{"formula": "MnHgSeTe", "sg": "No. 156", "xc": "DFT (LDA)", "volume of the conventional unit cell (Z = 1) [Å³]": 110.9}